{"formula": "CrGeVO6", "sg": "P42nm", "case": "at 300 K", "xc": "r²SCAN+U", "lattice thermal conductivity (a) [W/(m K)]": 10, "lattice thermal conductivity (b) [W/(m K)]": 10, "lattice thermal conductivity (c) [W/(m K)]": 9.8}
{"formula": "tetragonal barium strontium iron oxide (Ba2SrFe2O6)", "sg": "No. 139", "case": "at 300 kelvin", "xc": "r²SCAN+U", "lattice thermal conductivity (a) [W/(m K)]": 6.4, "lattice thermal conductivity (b) [W/(m K)]": 6.4, "lattice thermal conductivity (c) [W/(m K)]": 3.7}
{"formula": "rhombohedral ZnGeAsP", "sg": "No. 160", "case": "at 600 kelvin", "xc": "r2SCAN", "remark": "metallic, and in good metals electrons carry most of the heat; the lattice part leaves out scattering by electrons, so may be too high", "lattice thermal conductivity [W/(m K)]": 9.7, "isotopically pure lattice thermal conductivity [W/(m K)]": 10, "lattice thermal conductivity in 100 nm grains [W/(m K)]": 5.5, "lattice thermal diffusivity [mm²/s]": 5.2, "isochoric heat capacity [MJ/(m³ K)]": 1.89, "heat capacity weighted anharmonic linewidth percent of frequency": 1.6}
{"formula": "triclinic SnVO(PO4)", "sg": "No. 2", "case": "at 600 kelvin", "xc": "r²SCAN+U", "lattice thermal conductivity [W/(m K)]": 1.5, "isotopically pure lattice thermal conductivity [W/(m K)]": 1.5, "lattice thermal conductivity in 100 nm grains [W/(m K)]": 1.4, "lattice thermal diffusivity [mm²/s]": 0.52, "isochoric heat capacity [MJ/(m³ K)]": 2.91, "heat capacity weighted anharmonic linewidth percent of frequency": 6.0}
{"formula": "rhombohedral yttrium oxide (Y2O3)", "sg": "No. 167", "case": "at 600 kelvin", "xc": "r2SCAN", "lattice thermal conductivity (a) [W/(m K)]": 6.3, "lattice thermal conductivity (b) [W/(m K)]": 6.3, "lattice thermal conductivity (c) [W/(m K)]": 5.8}
{"formula": "orthorhombic ordered CaTe0.8Se0.2", "sg": "No. 71", "case": "at 300 kelvin", "xc": "r²SCAN+rVV10", "lattice thermal conductivity (a) [W/(m K)]": 7.2, "lattice thermal conductivity (b) [W/(m K)]": 8.1, "lattice thermal conductivity (c) [W/(m K)]": 5.7}
{"formula": "Cd4BeSe5", "sg": "I-4", "case": "at 300 K", "xc": "r²SCAN+rVV10", "lattice thermal conductivity (a) [W/(m K)]": 4.2, "lattice thermal conductivity (b) [W/(m K)]": 4.2, "lattice thermal conductivity (c) [W/(m K)]": 3.4}
{"formula": "SrLaMgRuO6", "sg": "Pc", "case": "at 600 K", "xc": "r2SCAN", "lattice thermal conductivity (a) [W/(m K)]": 2.0, "lattice thermal conductivity (b) [W/(m K)]": 1.8, "lattice thermal conductivity (c) [W/(m K)]": 2.1}
{"formula": "orthorhombic barium magnesium tin sulfide (Ba2MgSnS5)", "sg": "No. 36", "case": "at 300 kelvin", "xc": "r²SCAN+rVV10", "lattice thermal conductivity [W/(m K)]": 1.0, "isotopically pure lattice thermal conductivity [W/(m K)]": 1.0, "lattice thermal conductivity in 100 nm grains [W/(m K)]": 0.87, "lattice thermal diffusivity [mm²/s]": 0.69, "isochoric heat capacity [MJ/(m³ K)]": 1.48, "heat capacity weighted anharmonic linewidth percent of frequency": 4.2}
{"formula": "α-P3N5", "sg": "No. 15", "case": "at 300 kelvin", "xc": "r2SCAN", "lattice thermal conductivity (a) [W/(m K)]": 13, "lattice thermal conductivity (b) [W/(m K)]": 7.9, "lattice thermal conductivity (c) [W/(m K)]": 12}
{"formula": "orthorhombic lead oxide (PbO2)", "sg": "No. 62", "case": "at 600 kelvin", "xc": "r2SCAN", "lattice thermal conductivity (a) [W/(m K)]": 2.2, "lattice thermal conductivity (b) [W/(m K)]": 3.3, "lattice thermal conductivity (c) [W/(m K)]": 3.0}
{"formula": "orthorhombic magnesium zinc sulfide (MgZn2S3)", "sg": "No. 44", "case": "at 300 kelvin", "xc": "r2SCAN", "lattice thermal conductivity [W/(m K)]": 17, "isotopically pure lattice thermal conductivity [W/(m K)]": 18, "lattice thermal conductivity in 100 nm grains [W/(m K)]": 6.6, "lattice thermal diffusivity [mm²/s]": 9.5, "isochoric heat capacity [MJ/(m³ K)]": 1.80, "heat capacity weighted anharmonic linewidth percent of frequency": 1.4}
{"formula": "monoclinic CuWO3F2", "sg": "No. 11", "case": "at 300 kelvin", "xc": "r2SCAN", "lattice thermal conductivity (a) [W/(m K)]": 4.6, "lattice thermal conductivity (b) [W/(m K)]": 2.5, "lattice thermal conductivity (c) [W/(m K)]": 4.6}
{"formula": "rhombohedral LaGa3(BO3)4", "sg": "No. 155", "case": "at 300 kelvin", "xc": "r2SCAN", "lattice thermal conductivity [W/(m K)]": 5.4, "isotopically pure lattice thermal conductivity [W/(m K)]": 5.5, "lattice thermal conductivity in 100 nm grains [W/(m K)]": 4.3, "lattice thermal diffusivity [mm²/s]": 2.1, "isochoric heat capacity [MJ/(m³ K)]": 2.63, "heat capacity weighted anharmonic linewidth percent of frequency": 1.8}
{"formula": "Fe3Ga4", "sg": "C2/m", "case": "at 300 K", "xc": "r2SCAN", "remark": "metallic, and in good metals electrons carry most of the heat; the lattice part leaves out scattering by electrons, so may be too high", "lattice thermal conductivity [W/(m K)]": 2.2, "isotopically pure lattice thermal conductivity [W/(m K)]": 2.2, "lattice thermal conductivity in 100 nm grains [W/(m K)]": 1.7, "lattice thermal diffusivity [mm²/s]": 0.78, "isochoric heat capacity [MJ/(m³ K)]": 2.83, "heat capacity weighted anharmonic linewidth percent of frequency": 2.1}
{"formula": "CsAuSe3", "sg": "C2/c", "case": "at 300 K", "xc": "r²SCAN+rVV10", "lattice thermal conductivity [W/(m K)]": 0.55, "isotopically pure lattice thermal conductivity [W/(m K)]": 0.55, "lattice thermal conductivity in 100 nm grains [W/(m K)]": 0.49, "lattice thermal diffusivity [mm²/s]": 0.43, "isochoric heat capacity [MJ/(m³ K)]": 1.29, "heat capacity weighted anharmonic linewidth percent of frequency": 4.3}
{"formula": "rhombohedral Ca2P2Se6", "sg": "No. 148", "case": "at 300 kelvin", "xc": "r²SCAN+rVV10", "lattice thermal conductivity (a) [W/(m K)]": 3.1, "lattice thermal conductivity (b) [W/(m K)]": 3.1, "lattice thermal conductivity (c) [W/(m K)]": 0.75}
{"formula": "trigonal ordered CrSe0.5S1.5", "sg": "No. 156", "case": "at 600 kelvin", "xc": "r²SCAN+rVV10", "lattice thermal conductivity [W/(m K)]": 17, "isotopically pure lattice thermal conductivity [W/(m K)]": 17, "lattice thermal conductivity in 100 nm grains [W/(m K)]": 11, "lattice thermal diffusivity [mm²/s]": 7.6, "isochoric heat capacity [MJ/(m³ K)]": 2.24, "heat capacity weighted anharmonic linewidth percent of frequency": 0.91}
{"formula": "CsPO2S", "sg": "P-1", "case": "at 300 K", "xc": "r²SCAN+rVV10", "lattice thermal conductivity (a) [W/(m K)]": 0.49, "lattice thermal conductivity (b) [W/(m K)]": 0.39, "lattice thermal conductivity (c) [W/(m K)]": 0.45}
{"formula": "hexagonal Ba4OCl6", "sg": "No. 186", "case": "at 300 kelvin", "xc": "r²SCAN+rVV10", "lattice thermal conductivity (a) [W/(m K)]": 0.95, "lattice thermal conductivity (b) [W/(m K)]": 0.95, "lattice thermal conductivity (c) [W/(m K)]": 0.94}
{"formula": "orthorhombic barium strontium magnesium telluride (BaSrMgTe3)", "sg": "No. 62", "case": "at 300 kelvin", "xc": "r²SCAN+rVV10", "lattice thermal conductivity (a) [W/(m K)]": 0.83, "lattice thermal conductivity (b) [W/(m K)]": 1.5, "lattice thermal conductivity (c) [W/(m K)]": 0.74}
{"formula": "rhombohedral magnesium indium titanium oxide (MgIn2TiO6)", "sg": "No. 146", "case": "at 600 kelvin", "xc": "r2SCAN", "lattice thermal conductivity (a) [W/(m K)]": 4.0, "lattice thermal conductivity (b) [W/(m K)]": 4.0, "lattice thermal conductivity (c) [W/(m K)]": 3.8}
{"formula": "tetragonal Sr2FeO3Br", "sg": "No. 129", "case": "at 300 kelvin", "xc": "r²SCAN+U+rVV10", "lattice thermal conductivity (a) [W/(m K)]": 5.4, "lattice thermal conductivity (b) [W/(m K)]": 5.4}
{"formula": "orthorhombic NaBaP3O9", "sg": "No. 19", "case": "at 600 kelvin", "xc": "r2SCAN", "lattice thermal conductivity [W/(m K)]": 0.74, "isotopically pure lattice thermal conductivity [W/(m K)]": 0.75, "lattice thermal conductivity in 100 nm grains [W/(m K)]": 0.71, "lattice thermal diffusivity [mm²/s]": 0.29, "isochoric heat capacity [MJ/(m³ K)]": 2.53}